First-principles data

1. ScLiO₂ in I4₁/amd, T/K = 300: r²SCAN frequency at 50% cumulative lattice thermal conductivity for 100 nm grains 132 cm⁻¹, frequency at 90% cumulative lattice thermal conductivity for 100 nm grains 446 cm⁻¹
2. In₅As₃Se₃ in Pmm2, T/K = 300: r2SCAN+rVV10 frequency at 50% cumulative lattice thermal conductivity for 100 nm grains 46 cm⁻¹, frequency at 90% cumulative lattice thermal conductivity for 100 nm grains 118 cm⁻¹
3. antifluorite Li₂O, T/K = 300: r²SCAN frequency at 50% cumulative lattice thermal conductivity for 100 nm grains 265 cm⁻¹, frequency at 90% cumulative lattice thermal conductivity for 100 nm grains 452 cm⁻¹
4. TmOI in P4/nmm, T/K = 600: r2SCAN+rVV10 frequency at 50% cumulative lattice thermal conductivity for 100 nm grains 73 cm⁻¹, frequency at 90% cumulative lattice thermal conductivity for 100 nm grains 446 cm⁻¹
5. InSe₃ in P1, T/K = 600: r2SCAN+rVV10 frequency at 50% cumulative lattice thermal conductivity for 100 nm grains 29 cm⁻¹, frequency at 90% cumulative lattice thermal conductivity for 100 nm grains 77 cm⁻¹
6. Al₂Zn₃S₆ in R3, T/K = 600: r²SCAN frequency at 50% cumulative lattice thermal conductivity for 100 nm grains 56 cm⁻¹, frequency at 90% cumulative lattice thermal conductivity for 100 nm grains 126 cm⁻¹
7. HfSnO4 in Cmmm, at 600 K: r²SCAN frequency at 50% cumulative lattice thermal conductivity for 100 nm grains 110 cm⁻¹, frequency at 90% cumulative lattice thermal conductivity for 100 nm grains 287 cm⁻¹
8. CrOSe in C2/m, T/K = 300: r²SCAN frequency at 50% cumulative lattice thermal conductivity for 100 nm grains 94 cm⁻¹, frequency at 90% cumulative lattice thermal conductivity for 100 nm grains 244 cm⁻¹